First-principles data

Calculations on CdZnTe2 (space group P3m1) with r²SCAN+rVV10 yield an elastic constant (C11) of 68.5 GPa, an elastic constant (C12) of 35.2 GPa, an elastic constant (C13) of 29.1 GPa, an elastic constant (C33) of 89.5 GPa, an elastic constant (C44) of 14.4 GPa and an elastic constant (C14) of 0.4 GPa.

With r2SCAN, we obtain for Mg4Ir2GaSi (space group P-6m2) an elastic constant (C11) of 222 GPa, an elastic constant (C12) of 116 GPa, an elastic constant (C13) of 59.7 GPa, an elastic constant (C33) of 128 GPa and an elastic constant (C44) of 62.6 GPa.

Calculations on Ba6Sr5Ca (space group Immm) with r2SCAN yield an elastic constant (C44) of 11.1 GPa, an elastic constant (C55) of 4.4 GPa and an elastic constant (C66) of 11.2 GPa.

With r²SCAN+rVV10, we obtain for mercury(II) sulfide (space group Pmmn) an elastic constant (C44) of 7.7 GPa, an elastic constant (C55) of 14.5 GPa and an elastic constant (C66) of 6.3 GPa.

Calculations on La4GaAl (space group C2/m) with r2SCAN yield an elastic constant (C11) of 53.3 GPa, an elastic constant (C12) of 20.3 GPa, an elastic constant (C13) of 20.4 GPa, an elastic constant (C22) of 70.0 GPa, an elastic constant (C23) of 30.5 GPa and an elastic constant (C33) of 77.3 GPa.

Calculations on Ga2CrS4 (space group P-1) with r²SCAN+rVV10 yield an elastic constant (C11) of 121 GPa, an elastic constant (C12) of 32.4 GPa, an elastic constant (C13) of 15.7 GPa, an elastic constant (C22) of 103 GPa, an elastic constant (C23) of 15.4 GPa and an elastic constant (C33) of 53.6 GPa.

With r2SCAN, we obtain for SrMgAgGe2 (space group I-4m2) an elastic constant (C11) of 111 GPa, an elastic constant (C12) of 28.2 GPa, an elastic constant (C13) of 35.1 GPa, an elastic constant (C33) of 114 GPa, an elastic constant (C44) of 48.4 GPa and an elastic constant (C66) of 30.8 GPa.

With r²SCAN+rVV10, we obtain for Sc3BiSb2 (space group Immm) an elastic constant (C11) of 121 GPa, an elastic constant (C12) of 24.6 GPa, an elastic constant (C13) of 65.1 GPa, an elastic constant (C22) of 162 GPa, an elastic constant (C23) of 24.4 GPa and an elastic constant (C33) of 121 GPa.

Calculations on Ba2Zn4Ge3Si (space group P-4m2) with r2SCAN yield an elastic constant (C11) of 100 GPa, an elastic constant (C12) of 39.4 GPa, an elastic constant (C13) of 43.8 GPa, an elastic constant (C33) of 103 GPa, an elastic constant (C44) of 50.9 GPa and an elastic constant (C66) of 40.7 GPa.

With r²SCAN+rVV10, we obtain for C3H3N7O3 (space group P-1) an elastic constant (C11) of 47.2 GPa, an elastic constant (C12) of 5.9 GPa, an elastic constant (C13) of 12.5 GPa, an elastic constant (C22) of 24.1 GPa, an elastic constant (C23) of 6.0 GPa and an elastic constant (C33) of 38.3 GPa.

Calculations on Sc3Ag (space group Immm) with r2SCAN yield an elastic constant (C11) of 113 GPa, an elastic constant (C12) of 47.6 GPa, an elastic constant (C13) of 55.6 GPa, an elastic constant (C22) of 117 GPa, an elastic constant (C23) of 17.8 GPa and an elastic constant (C33) of 127 GPa.

With r2SCAN, we obtain for BaPtIn2 (space group Cmcm) an elastic constant (C11) of 103 GPa, an elastic constant (C12) of 38.8 GPa, an elastic constant (C13) of 53.9 GPa, an elastic constant (C22) of 53.0 GPa, an elastic constant (C23) of 30.6 GPa and an elastic constant (C33) of 92.0 GPa.